Calculated properties

According to PBEsol, CuNi2 [No. 164] (ε_biax = +1.5% in the (0001) plane) has a (0001) out-of-plane strain of -0.960 %. At the r²SCAN level, MgNi4In [F-43m] shows an avg. Bader charge (Mg) of 1.63 e, an avg. Bader charge (Ni) of -0.48 e and an avg. Bader charge (In) of 0.30 e.